| formula | space group | method | result |
|---|---|---|---|
| D022 Al₃Nb | - | PET-OMAD-S (machine-learned potential) | cell volume per atom 16 Å3/atom |
| LuNaSe₂ | R3̄m, No. 166 | r2SCAN's bands fitted to HSE06's (with spin-orbit coupling) | E_CBM − E_VBM of the bands used (HSE06+SOC) 2.54 eV |